Compound; Space group; Method; Volume of the conventional unit cell [Å³]; Number of atoms in the cell; Volume per atom [Å³]
Ti3Sn; Pm-3m; optB88-vdW; 71.46; 4; 17.86
La4IrO7; C2/m, #12; vdW-DF-cx; 366.7; 24; 15.28